Simulation summary

crystal & space group & system & functional & remark & result \\
\hline
YIrAl$_2$ & Cmcm & - & r²SCAN & - & energy above hull 38 meV/atom; cohesive energy 5.53 eV/atom; states at Fermi level 0.60 per eV per atom; unenhanced Sommerfeld coefficient 5.64 mJ/(mol K²); density 7.30 g/cm³; formation energy with spin-orbit coupling -0.924 eV/atom \\
Li$_2$RhIn & F$\bar{4}$3m & - & r²SCAN & - & vibrational entropy (50 K) 13.2 J/(mol K); vibrational entropy (100 K) 38.0 J/(mol K); vibrational entropy (200 K) 82.8 J/(mol K); vibrational entropy (298 K) 116.4 J/(mol K); vibrational entropy (600 K) 182.0 J/(mol K); vibrational entropy (1000 K) 232.0 J/(mol K) \\
ordered W$_{0.5}$Mo$_{0.5}$Pt$_2$ & P4/mmm & - & PBEsol+DMFT & - & electronic heat capacity coefficient γ 4.602 mJ/(mol K²) \\
ZrTi$_2$Ni$_3$PdAs$_4$ & Pm & - & r²SCAN & - & energy above hull 23 meV/atom; cohesive energy 4.85 eV/atom; states at Fermi level 0.17 per eV per atom; unenhanced Sommerfeld coefficient 4.3 mJ/(mol K²); density 7.42 g/cm³ \\
MnCu$_4$Sn & F$\bar{4}$3m & - & r²SCAN & - & energy above hull 5 meV/atom; cohesive energy 3.72 eV/atom; states at Fermi level 0.15 per eV per atom; unenhanced Sommerfeld coefficient 2.10 mJ/(mol K²); density 8.56 g/cm³; formation energy with spin-orbit coupling -0.037 eV/atom \\
TaCo$_2$Al$_5$ & I4/mmm & - & r²SCAN & - & energy above hull 25 meV/atom; cohesive energy 4.85 eV/atom; states at Fermi level 0.14 per eV per atom; unenhanced Sommerfeld coefficient 2.56 mJ/(mol K²); density 6.68 g/cm³; formation energy with spin-orbit coupling -0.426 eV/atom \\
TiTaCo$_3$Cu & R3m & - & PBEsol+DMFT & - & electronic heat capacity coefficient γ 22.788 mJ/(mol K²) \\
ZrGa$_2$Al$_6$ & C2/m & - & r²SCAN & - & energy above hull 100 meV/atom; cohesive energy 3.81 eV/atom; states at Fermi level 0.34 per eV per atom; unenhanced Sommerfeld coefficient 7.11 mJ/(mol K²); density 4.28 g/cm³ \\
YZr$_5$O$_{12}$ & P1 & - & r²SCAN & - & isochoric heat capacity (50 K) 41 J/(mol K); isochoric heat capacity (100 K) 131 J/(mol K); isochoric heat capacity (200 K) 272 J/(mol K); isochoric heat capacity (298 K) 346 J/(mol K); isochoric heat capacity (600 K) 418 J/(mol K); isochoric heat capacity (1000 K) 437 J/(mol K) \\
Cu$_{14}$Sc$_{14}$O$_{37}$ & P1 & - & r²SCAN & - & energy above hull 79 meV/atom; cohesive energy 5.65 eV/atom; states at Fermi level 0.10 per eV per atom; unenhanced Sommerfeld coefficient 15.0 mJ/(mol K²); density 4.69 g/cm³ \\
glassy Si$_{0.56}$Al$_{0.23}$Mg$_{0.21}$O$_{1.675}$ & - & - & r²SCAN+rVV10 & a learned potential made the glass & vibrational entropy at 300 K 1.72 k_B per atom; zero-point energy 96.5 meV/atom \\
Zr$_2$FeRu & P4/mmm & - & r²SCAN & - & energy above hull 60 meV/atom; cohesive energy 5.96 eV/atom; states at Fermi level 0.36 per eV per atom; unenhanced Sommerfeld coefficient 3.44 mJ/(mol K²); density 8.40 g/cm³ \\
ThCr2Si2-type SrCo2Si2 & I4/mmm & -1% biaxial strain in the (001) plane & PBEsol+DMFT & - & electronic heat capacity coefficient γ 4.660 mJ/(mol K²) \\
Y$_3$GaO & Cmcm & - & r²SCAN & - & energy above hull 36 meV/atom; cohesive energy 5.19 eV/atom; states at Fermi level 0.50 per eV per atom; unenhanced Sommerfeld coefficient 5.90 mJ/(mol K²); density 5.55 g/cm³ \\
Fe$_2$Pd$_8$Sb & C2/m & - & r²SCAN & - & energy above hull 24 meV/atom; cohesive energy 4.29 eV/atom; states at Fermi level 0.51 per eV per atom; unenhanced Sommerfeld coefficient 13.3 mJ/(mol K²); density 10.86 g/cm³; formation energy with spin-orbit coupling -0.228 eV/atom \\
ordered Zr$_{1.5}$Ti$_{1.5}$Ir & R32 & - & PBEsol+DMFT & - & electronic heat capacity coefficient γ 13.016 mJ/(mol K²) \\
MoRhPt & Imm2 & - & r²SCAN & - & energy above hull 1 meV/atom; cohesive energy 5.91 eV/atom; states at Fermi level 0.59 per eV per atom; unenhanced Sommerfeld coefficient 4.17 mJ/(mol K²); density 14.86 g/cm³; formation energy with spin-orbit coupling -0.315 eV/atom \\
SrCaCuO$_2$F$_2$ & Cmcm & - & PBEsol+DMFT & doubtful: the run may have ended in a false, metastable or unconverged electronic or spin state & electronic heat capacity coefficient γ 5.600 mJ/(mol K²) \\
Hf1 Mg1 P2 & R-3m & - & r²SCAN & - & energy above hull 18 meV/atom; cohesive energy 4.77 eV/atom; states at Fermi level 0.13 per eV per atom; unenhanced Sommerfeld coefficient 1.24 mJ/(mol K²); density 5.86 g/cm³; formation energy with spin-orbit coupling -1.058 eV/atom \\
BaLaBS4 & P21/m & - & r²SCAN & - & vibrational entropy (50 K) 27.3 J/(mol K); vibrational entropy (100 K) 74.2 J/(mol K); vibrational entropy (200 K) 152.6 J/(mol K); vibrational entropy (298 K) 210.0 J/(mol K); vibrational entropy (600 K) 322.7 J/(mol K); vibrational entropy (1000 K) 409.5 J/(mol K) \\
PdAu$_2$In & P4/mmm & - & PET-OMAD-S (machine-learned potential) & - & lowest optical phonon at the zone centre (negative if imaginary) 73.65 cm⁻¹; mean linear thermal expansion coefficient at 300 K 15.88 10⁻⁶/K; mean Grüneisen parameter at 300 K 2.899; heat capacity at constant pressure at 300 K 101.76 J/(mol K); entropy at 298.15 K 183.80 J/(mol K) \\
GdThAu$_2$ & Pmn2$_1$ & - & r²SCAN & - & energy above hull 4 meV/atom; cohesive energy 4.97 eV/atom; states at Fermi level 0.85 per eV per atom; unenhanced Sommerfeld coefficient 8.04 mJ/(mol K²); density 12.79 g/cm³; formation energy with spin-orbit coupling -0.814 eV/atom \\
Mg$_2$HfRh$_3$ & P$\bar{3}$m1 & - & r²SCAN & - & energy above hull 0.0 meV/atom; cohesive energy 5.15 eV/atom; states at Fermi level 0.25 per eV per atom; unenhanced Sommerfeld coefficient 3.54 mJ/(mol K²); density 9.58 g/cm³; formation energy with spin-orbit coupling -0.803 eV/atom \\
A15 Cr$_3$Ir & - & - & PBEsol+DMFT & - & electronic heat capacity coefficient γ 22.600 mJ/(mol K²) \\
TiRhCuSn & F$\bar{4}$3m & - & PBEsol+DMFT & - & electronic heat capacity coefficient γ 2.976 mJ/(mol K²) \\
(100)-oriented ThCr2Si2-type ErFe2Ge2 surface & - & d_slab = 5.9 Å & PBEsol+DMFT & - & electronic heat capacity coefficient γ 57.90 mJ/(mol K²) \\
LuTi$_2$Ga$_4$ & I4/mmm & - & PBEsol+DMFT & - & electronic heat capacity coefficient γ 16.534 mJ/(mol K²) \\
CoHf$_2$O$_5$ & Cmc2$_1$ & - & PET-OMat, harmonic, on a structure that the potential relaxed and DFT didn't & - & ratio of the lowest phonon gap's upper edge to its lower (1 if there is no gap) by a learned potential 1; zero-point energy by a learned potential 63.6 meV per atom; vibrational entropy at 298 K by a learned potential 162.4 J/(mol K) \\
Ti2AgC & P-3m1 & - & r²SCAN, harmonic, at constant volume & - & harmonic heat capacity at 298 K by r2SCAN 81.2 J/(mol K) \\
RbKNa$_2$S$_2$ & P4mm & - & r²SCAN+rVV10 & - & isochoric heat capacity (50 K) 52.2 J/(mol K); isochoric heat capacity (100 K) 103.2 J/(mol K); isochoric heat capacity (200 K) 134.4 J/(mol K); isochoric heat capacity (298 K) 142.8 J/(mol K); isochoric heat capacity (600 K) 147.6 J/(mol K); isochoric heat capacity (1000 K) 148.8 J/(mol K) \\
Ti$_3$NbO$_8$ & P2/m & - & r²SCAN+U & - & energy above hull 17 meV/atom; states at Fermi level 0.32 per eV per atom; unenhanced Sommerfeld coefficient 9.1 mJ/(mol K²); density 4.67 g/cm³ \\
Ti$_4$AuAl$_3$ & P4/mmm & - & PBEsol+DMFT & - & electronic heat capacity coefficient γ 24.592 mJ/(mol K²) \\